Simulation summary

## Mg2 Pd1 Pt1 (Cmmm, orthorhombic)
PET-OMAD-S (machine-learned potential) results
enthalpy of formation: -0.76 eV/atom

## MnIr0.75Ga0.25 (P4/mmm, tetragonal), configurationally random alloy
r2SCAN results
enthalpy of formation: -0.46 eV/atom

## Ta4W3Ru (Fmmm)
MACE-MPA-0 (machine-learned potential) results
enthalpy of formation: -0.20 eV/atom

## La2ZrIrP2O2 (P-4m2)
r2SCAN results
enthalpy of formation: -2.31 eV/atom

## hexagonal YAlO3 (P6_3/mmc, hexagonal)
r2SCAN results
enthalpy of formation: -3.53 eV/atom
experiment: YAlO3 (perovskite, Pnma): formation enthalpy = -1813.4 kJ/mol, or -3.7589 eV/atom (298 K)

## Pt3 Rh1 (P4/nmm, tetragonal)
r2SCAN results
remark: doubtful: it includes the strain energy of another functional's geometry
enthalpy of formation: 0.00 eV/atom

## Ta3TiN2 (P3m1)
HSE06 results
remark: doubtful: it includes the strain energy of another functional's geometry
enthalpy of formation: -1.08 eV/atom

## B18 Os2 Re4 Sc2 Ti13 (Cmmm, orthorhombic)
PBEsol results
enthalpy of formation: -0.88 eV/atom